Simulation summary

Formula & Symmetry & Case & Functional & Remark & Result & lab value \\
\hline
RbVP$_2$S$_7$ & C2 & - & r2SCAN+rVV10 and HSE06 & - & second-order elastic constant C$_{46}$ -0.9 GPa & - \\
RbNi18Al12Te2 & P4/mmm & - & DFT-r2SCAN & - & magnetic moment per atom 0.0 μB/atom & - \\
V$_2$NiSn$_6$ & I4/mcm & double counting: fixed, bands: pbesol, kelvin: 600 & PBEsol+DMFT at 600 K with a fixed double counting & - & relative DMFT spectral weight of the magnetic ions at the poorer gap edge (taken as 0 for no gap or a gap set by a wide band) 0.00 % & - \\
Ti$_2$TaPt$_3$ & Imma & - & DFT-r2SCAN & - & closest Ta–Ta contact distance 2.77 Å; nearest-neighbour bond length d(Ti–Pt) 2.78 Å & - \\
Co$_2$VS$_3$ & P2$_1$/m & - & r2SCAN+rVV10 & - & hole DOS mass m$_{dh}$ 3.1 m0; valence band effective density of states N$_v$ at 300 K 1.4e+20 per cm³; splitting between the top valence band and the next same-spin band 0.00 eV & - \\
In3GaP4 & P-43m & P on Ga's site & DD-RSH-CAM & - & (2+/+) level relative to the valence band maximum 1.06 eV; (2+/+) level's depth below the conduction band minimum 0.55 eV; (+/0) level relative to the valence band maximum 1.21 eV; (+/0) level's depth below the conduction band minimum 0.41 eV & - \\
Mg2Pd4Au3 & C2/m & - & DFT-r2SCAN & - & real part of the relative permittivity at 633 nm -7.1; imaginary part of the dielectric constant at a wavelength of 633 nm 17 & - \\
Ag$_2$PdO$_2$ & Immm & (010)-plane biaxial strain: +2%, cell clamped out of plane & PET-MAD-S 1.6 (machine-learned potential) & - & lowest optical phonon frequency at Γ (imaginary shown as negative) 20.02 cm-1 & - \\
NbMn$_4$Al & F$\bar{4}$3m & - & DFT-PBEsol & - & mean atomic volume 12 A^3/atom & - \\
triplite-type Co2(PO4)F & C2/c & - & r2SCAN+U & - & energy above the convex hull 0.0 meV per atom; density 4.32 g/cm^3 & - \\
phosphorus(010)/CaGeN$_2$(001) junction & - & - & r2SCAN+rVV10 with HSE06 band edges & - & valence-band edge of P above that of CaGeN$_2$ 1.66 eV; conduction-band edge of P above that of CaGeN$_2$ -1.96 eV & - \\
La$_2$Se$_3$ & R$\bar{3}$c & - & AM05 & - & theoretical VBM–CBM gap 2.3 eV & La2Se3 (I-43d): band gap = 2.3 eV \\
(NH$_4$)$_2$Ge$_7$O$_{15}$ & C2/c & - & DFT-r2SCAN & - & m$_e$* at 5° from the ab-plane normal 0.41 m0; electron effective mass m$_e$* along the b direction 0.44 m0; effective mass of electrons at an angle of 5° to the crystallographic a axis 0.45 m0 & - \\
Zr2S & P63/mmc & - & optPBE-vdW & without LO-TO splitting & maximum zone-center phonon frequency (no LO-TO splitting) 310 cm-1 & - \\
Li$_2$Nb$_4$O$_{11}$ & C2/c & hole-type charge carriers & r2SCAN+SOC & - & 900 K Seebeck coefficient when doped to 1e+18 carriers per cubic centimeter 817 μV/K; 900 K Seebeck coefficient when doped to 1e+19 carriers per cubic centimeter 619 μV/K; 900 K Seebeck coefficient when doped to 1e+20 carriers per cubic centimeter 421 μV/K; 900 K Seebeck coefficient when doped to 1e+21 carriers per cubic centimeter 228 μV/K & - \\
Ge$_2$As$_2$Te$_5$ & P$\bar{3}$m1 & - & r2SCAN+rVV10 and r2SCAN & - & ⟨ε$_∞$⟩ 68.16 & - \\